First-principles data

| formula | symmetry | functional | remark | magnetic moment per formula unit [μB] |
|---|---|---|---|---|
| Rb3VCl7 | No. 127 | r2SCAN+U+rVV10 | - | 1.00 |
| CdAu2SnS4 | No. 12 | r²SCAN | - | 0.00 |
| La4Zn2TaVO12 | No. 2 | r2SCAN+U | the magnetic order is undecided | 2.0 |
| LiAl(CO3)2 | No. 15 | HSE06 | - | 0.00 |
| Li2CoGeO4 | No. 10 | GGA-PBE | another spin order may be lower | 3.00 |
| NiCu | No. 187 | r²SCAN | - | 0.24 |
| Ta4NbC5 | No. 166 | r²SCAN | - | 0.00 |
| AgBiOBr2 | P4/nmm | r2SCAN+rVV10 | - | 0.00 |